Calculated properties

compound	space group	functional	result
CsKCuBr4	P21/m	r2SCAN+U+rVV10	formation energy relative to the convex hull 23 meV/atom; density ρ 3.98 g/cm3
yttrium oxytelluride	P63/mmc	r2SCAN	electron density-of-states effective mass 1.1 m_0; effective density of states in the conduction band at 300 K 2.7e+19 cm^-3; ΔE to next CB 0.35 eV; m_h 0.61 m_0; effective hole mass for density of states calculations 1.2 m_0; effective density of states in the valence band at 300 K 3.5e+19 cm^-3
Cr2AlNaO8	C2/m	r2SCAN	band gap E_g neglecting spin-orbit coupling (r2SCAN) 2.45 eV
orthorhombic ScGe2(010) on tetragonal NbP(001)	-	r2SCAN+rVV10	shortest distance across the interface 2.63 angstrom
C28H22Cl2N4O8Re2	P-1	r2SCAN+rVV10	abs(C_Q) for Cl 26.8 MHz; highest nuclear quadrupole resonance frequency of chlorine 13.4 MHz
YCo3Ni2	Cmmm	r2SCAN, with independent particles	thin-film extinction coefficient (k) at λ = 365 nm 2.92; Re(ñ) of the film at 365 nm 1.79
GaCuLa6	I4/mmm	r2SCAN	net magnetization 0.0 μB per atom
Rh2LaP2	P4/nmm	r2SCAN	pressure derivative of the highest mode frequency 2.7 cm-1/GPa; Grüneisen parameter γ_i of the highest-wavenumber mode 1.17; minimum phonon Gruneisen parameter with a low-frequency cutoff of 50 cm-1 0.5; bulk modulus (K) 160 GPa
PdCaBaO3	C2/c	MACE-MPA-0 (machine-learned potential)	formation enthalpy -2.1 eV/atom
NbCdO3Cl	Pnma	r2SCAN+rVV10, without spin-orbit coupling, over all directions	effective mass of electrons 0.71 m_0
ScAlSn	Cmcm	r2SCAN	imaginary part of the dielectric constant due to interband transitions at 3 eV 14; imaginary part of the dielectric constant due to interband transitions at 5 eV 12
YH2Br	R-3m	r2SCAN+rVV10 shifted to the HSE06 gap	real part of the refractive index at 589 nm with the electric field perpendicular to c 2.47; refractive index along the c axis at 589 nm 2.23